According to OFR2, Na2YLaO4 (space group P2/m) has a computed band gap Eg of 4.02 eV.
At the r²SCAN+U level, Sr2NiO4 (space group Fd-3m) (remark: has imaginary modes; without LO-TO splitting) shows a top zone-centre optical mode of 575 1/cm.
At the r²SCAN+rVV10 level, ordered La2AsTe0.5Se0.5 (space group P2/m) shows an orbital-resolved DOS at EF for Se 4p (eV⁻¹ per Se atom) of 0.059.
At the r²SCAN level, Y3Sb5O12 (space group P4mm) shows a G of 43 GPa and an elastic modulus (E) of 106 GPa.
According to r²SCAN, a (101) slab of BaCuSF (space group P4/nmm) (outermost layer S, subsurface CuF) has a surface energy per unit area of 0.49 J m-2.
At the HSE12s+SOC level, Rb2PtS2 (space group Immm) shows a computed band gap Eg of 2.55 eV.
According to GFN1-xTB (tight binding), MgPt8 (space group I4/mmm) has a GH of 32.31 GPa, an aggregate Young's modulus Y (VRH) of 90.89 GPa, a single-crystal elastic constant C11 of 204.8 GPa, a single-crystal elastic constant C12 of 154.3 GPa, a single-crystal elastic constant C13 of 142.7 GPa and a single-crystal elastic constant C33 of 179.6 GPa.
At the r²SCAN level, Ag interstitial migration in bulk 2H-WS2 (space group P6_3/mmc) (q = +1) shows a migration barrier within the (0 0 1) plane of 0.55 eV.
According to r²SCAN, fergusonite LaNbO4 (space group C2/c) (at 300 K) has an a-axis lattice thermal conductivity of 2.7 W/m-K, a b-axis lattice thermal conductivity of 2.3 W/m-K and a lattice thermal conductivity κl in the c direction of 3.2 W/m-K.
At the r²SCAN+rVV10, quasi-harmonic to first order level, Zn2GeS4 (space group I-42m) shows a direction-averaged linear expansion coefficient αL(300 K) computed with the r2SCAN functional of 8.5 ppm/K, a mean αL (r²SCAN, 300–1000 K) of 9.3 ppm/K, a Grüneisen γ (300 K, r²SCAN) of 0.70, a r2SCAN thermal pressure coefficient at room temperature of 1.24 MPa/K, an axial thermal expansivity along a at room temperature from r²SCAN of 11.5 ppm/K and a r2SCAN b-axis CTE at room temperature of 11.5 ppm/K.
At the r²SCAN+rVV10 level, Tl3VSe2S2 (space group Fmm2) shows a formation energy per atom of -0.68 eV atom⁻¹.
At the r²SCAN+rVV10 level, La3HfBi5 (space group P6_3/mcm) shows an average imaginary part of the interband relative permittivity (800–2500 nm) of 21.
At the r²SCAN level, Nb3O5 (space group Cc) shows a K/G of 2.21, a longitudinal elastic wave velocity (vl) of 6.52 km s⁻¹, a sound velocity vT (shear mode) of 3.46 km s⁻¹, an average sound velocity of 3.87 km s⁻¹, a ΘD of 505 K and a minimum lattice thermal conductivity of 1.4 W/m-K.
At the r²SCAN level, AgPdTe2 (space group Pmma) shows a (ρλ)_max (worst transport axis) of 21.6 ×10⁻¹⁶ Ω m².
At the r²SCAN level, Ir2Zn2B (space group Cmcm) shows an ε1 at 633 nm of 5.6 and an imaginary dielectric function ε2(633 nm) of 16.
According to r²SCAN, HfCuAs2 (space group P4/nmm) has a G of 49.0 GPa, an elastic modulus (E) of 130 GPa, a Poisson coefficient of 0.32, a mass density of 9.75 g/cm^3, a B of 122 GPa and a universal anisotropy of 0.09.
According to rev-vdW-DF2, Ti5Ru (space group Cmmm) (+2% uniaxial strain along [100]) has a DOS within ~0.2 eV of EF of 1.286 states/eV per atom.
At the r²SCAN level, VMn4Ga (space group C2/m) shows a formation energy per atom of -0.19 eV atom⁻¹.
According to GW (G0W0 from r²SCAN), portlandite (Ca(OH)2) has a computed band gap Eg of 7.63 eV.
At the PBEsol level, Ba2MgV2O8 (space group R-3m) shows a CBM effective mass of 1.78 mₑ.
At the r²SCAN+rVV10 level, Rb3MnSc3Te8 (space group R-3m) shows a magnetisation μ0M of 0.075 T and a spin polarisation P(EF) of 50 %.
According to HSE06, a-(SiO2)0.712(Y2O3)0.227(TiO2)0.061 (remark: a learned potential made the glass) has a computed Eg (with band tails) of 4.964 eV.
At the r²SCAN level, Ba2Ca6Ir (space group Fm-3m) shows a principal EFG component Vzz at the Ba site of 0.00 ×10²¹ V/m², a principal EFG component Vzz at the Ca site of -2.56 ×10²¹ V/m², an asymmetry parameter of the electric field gradient at Ca of 0.00, an absolute value of eQV_zz/h at the calcium nucleus of 2.52 MHz, a highest Ca NQR frequency of 0.540 MHz and a principal EFG component Vzz at the Ir site of 0.00 ×10²¹ V/m².
At the TM level, InSnSb (space group Cm) shows a DOS within ~0.4 eV of EF of 0.444 states/eV per atom.